Computed values

Calculations on TiAl2Ru3 (space group #123) with GGA-PBEsol yield a bulk modulus of 224 GPa.

With r²SCAN, we obtain for V3BC (space group #63) a bulk modulus of 259 GPa.

With r²SCAN, we obtain for LuAuBe (space group #194) a bulk modulus of 101 GPa.

With SevenNet-l3i5 (machine-learned potential), we obtain for ScGaIn2O6 (space group R3) a bulk modulus of 165 GPa.